Computed values

[r²SCAN] YSc4N5 (space group R-3m, rhombohedral): unit cell volume (hexagonal axes, 30 atoms) = 360.6 Å³, volume per atom = 12.02 Å³
[r2SCAN+rVV10] CuPtTe4 (space group P2/m, monoclinic): unit cell volume (6 atoms) = 145.6 Å³
[r²SCAN] inverse Heusler Mn2NiSn: unit cell volume = 237.3 Å³, number of formula units Z = 4
[r2SCAN+U] MgCoO2 (space group P21/m, monoclinic): unit cell volume (Z = 4) = 151.8 Å³, volume per atom = 9.490 Å³
[PBE+D3(BJ)] MoReS2Se2 (space group P-6m2, hexagonal): unit cell volume (6 atoms) = 108.0 Å³
[PBEsol] AlSb (space group F-43m, cubic): unit cell volume (Z = 4) = 241.3 Å³
[SevenNet-l3i5 (machine-learned potential)] alpha-MnTe (remark: doubtful: it relaxed to a cell whose proportions differ from the given one's by over 8%): unit cell volume = 91.30 Å³, number of atoms in the cell = 4
[MS0] CuAuSn (space group I4/mmm): unit cell volume = 209.6 Å³, number of atoms in the cell = 12, volume per atom = 17.47 Å³
[r2SCAN+rVV10] CuAuGaAlTe4 (space group I-4, tetragonal): unit cell volume (Z = 2) = 451.8 Å³
[PBEsol] Al3B3N3P2As (space group P1, triclinic): unit cell volume (Z = 2) = 283.2 Å³
[r2SCANh] NaSmP2S6 (space group P21/c, monoclinic): unit cell volume = 890.0 Å³, number of formula units Z = 4, volume per atom = 22.25 Å³
[rigid-ion Morse (force field)] SnSiGe2O8 (space group P-1, triclinic): unit cell volume = 116.7 Å³, number of formula units Z = 1, volume per atom = 9.726 Å³
[EAM (force field)] ZrW2Mo (space group P2/m, monoclinic): unit cell volume = 68.02 Å³, number of formula units Z = 1, volume per atom = 17.00 Å³
[r2SCAN+rVV10] KZnSb (space group P-6m2, hexagonal): unit cell volume = 92.40 Å³, number of formula units Z = 1
[r²SCAN] FeNiRh (space group Imm2): unit cell volume (Z = 2) = 74.88 Å³, volume per atom = 12.48 Å³
[PBE] cubic spinel CdIn2O4: unit cell volume (56 atoms) = 808.6 Å³